Computed values

## tetragonal V₄Mo₃Ru in P4/mmm
OFR2 results
volume: 14 Å³/atom

## orthorhombic AgCuHfSe₃ in Cmcm
DFT-r2SCAN results
nearest neighbours (Cu–Se): 2.39 Å
nearest neighbours (Hf–Se): 2.67 Å
nearest neighbours (Ag–Se): 2.97 Å

## La(H2PO2)3·H2O in P-1
r2SCAN+rVV10 and r2SCAN results
electron Frohlich coupling: 5.79
hole Frohlich coupling: 15.0
mean longitudinal polar phonon: 47 meV

## (001)-oriented tetragonal LiRhGe₄ surface in I4/mcm
r2SCAN+rVV10 results
work function: 3.4 eV